compound  symmetry  theory  result
monoclinic FrGa(SeO$_{4}$)$_{2}$  C2/m  DFT-r2SCAN  effective hole mass parallel to b 1.6 m₀; hole effective mass along the a axis 9.3 m₀
zinc blende cadmium(II) oxide  -  HSE06 + SOC  intrinsic S at 600 K -629 uV/K; intrinsic S at 900 K -397 uV/K